Task: estimate the r2SCAN result for EuAl2O(BO3)2 (R32).
Answer: E_VBM − E_VBM(opposite spin) 4.58 eV and energy separation between the spin-up and spin-down conduction band minima 0.11 eV